rigid-ion Morse (force field) gives ZrGe2O6 (C222, #21) a volume of the unit cell of 364.0 Å³ and a number of atoms in the cell of 18. r²SCAN+D3(BJ) predicts that Ta2W2S3Se5 (Cm, #8) has a volume of the unit cell of 489.2 Å³, a number of formula units Z of 2 and a volume per atom of 20.38 Å³. DFT-PBEsol predicts that Pd3Si2 (P-3m1, #164) has a volume of the unit cell of 73.88 Å³ and a number of formula units Z of 1. DFT-r2SCAN predicts that InZrTaN4 (C2/m, #12) has a volume of the unit cell (Z = 12) of 1110 Å³. DFT-HSE06 gives CZTSe (I-42m, #121) a volume of the unit cell (Z = 2) of 375.2 Å³. DFT-PBEsol gives CuSiAsTe (R3m, #160) a volume of the unit cell (hexagonal axes) of 277.8 Å³ and a number of atoms in the cell of 12. PET-OMat-S (machine-learned potential) predicts that Sr2MnBiO6 (Fm-3m, #225) has a volume of the unit cell (40 atoms) of 552.9 Å³. DFT-r2SCAN predicts that Li2MgBrCl3 (Amm2, #38) has a volume of the unit cell of 287.0 Å³ and a number of formula units Z of 2. PET-OMAD-S (machine-learned potential) gives Li2HgBr4 (Fmm2, #42) a volume of the unit cell of 796.5 Å³, a number of atoms in the cell of 28 and a volume per atom of 28.45 Å³. DFT-r2SCAN gives Fe2Ni (P-3m1) a volume of the unit cell of 34.53 Å³ and a number of formula units Z of 1. MACE-MPA-0 (machine-learned potential) gives cubic Laves phase PuAl2 (remark: not the ground state) a volume of the unit cell of 480.9 Å³ and a number of formula units Z of 8. DFT-HSE06 predicts that SrCaZn (P4/nmm, #129) has a volume of the unit cell of 217.8 Å³ and a number of formula units Z of 2.